Computed values

When monoclinic SnSi5Ge6 in Cm is calculated with PET-OMat-S (machine-learned potential), the unit cell volume (24 atoms) is 554.1 Å³. We ran r2SCAN+SOC on monoclinic Ir3Al5 intermetallic in P2/m and found that its cell volume (Z = 1) is 126.7 Å³. We ran HSE06 on orthorhombic BaAg2GeSe2Te2 in Fmm2 and found that its volume of the unit cell (32 atoms) is 961.7 Å³. We ran LAK on tetragonal CsPb2Br5 in I4/mcm and found that its unit cell volume (Z = 4) is 1155 Å³. When trigonal Ba3MnNb2O9 (barium manganese niobate) in P-3m1 is calculated with r2SCAN, the unit cell volume (Z = 1) is 210.3 Å³. We ran MACE-MPA-0 (machine-learned potential) on hexagonal Mg7Ga intermetallic in P-6m2 and found that its volume of the unit cell is 175.2 Å³ and its number of atoms in the cell is 8. When rhombohedral sodium lithium silver carbide (Na2LiAg3C6) in R32 is calculated with LDA, the unit cell volume (hexagonal axes, 36 atoms) is 655.4 Å³. We ran PET-OMat-S (machine-learned potential) on Ga2NP in P3m1 and found that its unit-cell volume (Z = 1) is 64.49 Å³. We ran PBEsol on C15 YIr2 and found that its cell volume V (Z = 8) is 420.7 Å³ and its volume per atom is 17.53 Å³. We ran r2SCAN on orthorhombic indium americium niobium oxide (InAm2NbO7) in Imma and found that its unit-cell volume is 594.0 Å³ and its number of atoms in the cell is 44. We ran LDA on L12 MnPt3 in Pm-3m and found that its volume of the conventional unit cell (4 atoms) is 56.59 Å³. When tetragonal CdCu2 intermetallic in I4/mmm is calculated with PET-MAD-S 1.6 (machine-learned potential), the volume of the conventional unit cell (6 atoms) is 86.06 Å³. When monoclinic AcHgIn intermetallic in C2/m is calculated with r2SCAN, the unit cell volume (Z = 4) is 355.9 Å³. We ran r2SCAN on trigonal lithium nickel hydride (LiNi2H3) in P-3m1 and found that its cell volume V is 39.24 Å³ and its number of formula units Z is 1. We ran BLYP on tetragonal ZrPt2Zn intermetallic in P4/mmm and found that its volume of the unit cell (4 atoms) is 70.67 Å³. We ran r2SCAN+U on YCoMnF7 in Imma and found that its volume of the conventional unit cell (40 atoms) is 555.2 Å³ and its volume per atom is 13.88 Å³.